{"compound": "Hf3TiAl8", "space_group": "R3m", "method": "r²SCAN", "unscreened Drude ħω_p [eV]": 2.07, "lowest plasmon excitation energy [eV]": 16.93, "αs (opaque sample) [%]": 41, "luminous transmittance T_lum for a 10 nm thin film [%]": 14, "width of the energy range where the principal components of Re ε differ in sign [eV]": 0.00, "average interband ε₂ between 800 and 2500 nm": 39}
{"compound": "Y3Zn2Ga", "space_group": "P4/mmm", "method": "r²SCAN", "unscreened Drude ħω_p [eV]": 3.80, "unscreened plasma energy (minimum over polarisation directions) [eV]": 3.62, "lowest plasmon excitation energy [eV]": 13.16, "αs (opaque sample) [%]": 46, "luminous transmittance T_lum for a 10 nm thin film [%]": 23, "width of the energy range where the principal components of Re ε differ in sign [eV]": 0.00}
{"compound": "MgAu2In", "space_group": "Fm-3m", "method": "r²SCAN", "unscreened Drude ħω_p [eV]": 8.36, "lowest plasmon excitation energy [eV]": 10.91, "plasmonic figure of merit −ε′/ε″ at 633 nm": 1.5, "αs (opaque sample) [%]": 18, "luminous transmittance T_lum for a 10 nm thin film [%]": 19, "average interband ε₂ between 800 and 2500 nm": 37}
{"compound": "Zr3AsP2", "space_group": "P63/mmc", "method": "r²SCAN", "unscreened Drude ħω_p [eV]": 3.93, "unscreened plasma energy (minimum over polarisation directions) [eV]": 3.73, "lowest plasmon excitation energy [eV]": 18.80, "plasmonic figure of merit −ε′/ε″ at 633 nm": 0.45, "αs (opaque sample) [%]": 41, "luminous transmittance T_lum for a 10 nm thin film [%]": 40}
{"compound": "AlCr2Se4", "space_group": "Fd-3m", "method": "r²SCAN", "unscreened Drude ħω_p [eV]": 2.21, "lowest plasmon excitation energy [eV]": 1.16, "width of the transparency window above the plasmon [eV]": 0.26, "αs (opaque sample) [%]": 70, "luminous transmittance T_lum for a 10 nm thin film [%]": 57, "average interband ε₂ between 800 and 2500 nm": 5.6}
{"compound": "BaPtAgIn", "space_group": "R3m", "method": "r²SCAN", "unscreened Drude ħω_p [eV]": 4.75, "unscreened plasma energy (minimum over polarisation directions) [eV]": 2.52, "lowest plasmon excitation energy [eV]": 8.10, "plasmonic figure of merit −ε′/ε″ at 633 nm": 0.81, "αs (opaque sample) [%]": 40, "luminous transmittance T_lum for a 10 nm thin film [%]": 55}
{"compound": "Sr4Pt3Bi8", "space_group": "P-4m2", "method": "r2SCAN+rVV10", "unscreened Drude ħω_p [eV]": 4.76, "unscreened plasma energy (minimum over polarisation directions) [eV]": 1.20, "lowest plasmon excitation energy [eV]": 12.26, "plasmonic figure of merit −ε′/ε″ at 633 nm": 1.3, "αs (opaque sample) [%]": 35, "luminous transmittance T_lum for a 10 nm thin film [%]": 54}
{"compound": "Sr3Ru4Sn4", "space_group": "I-43m", "method": "r²SCAN", "unscreened Drude ħω_p [eV]": 2.11, "lowest plasmon excitation energy [eV]": 12.11, "plasmonic figure of merit −ε′/ε″ at 633 nm": 0.00, "αs (opaque sample) [%]": 50, "luminous transmittance T_lum for a 10 nm thin film [%]": 36, "average interband ε₂ between 800 and 2500 nm": 28}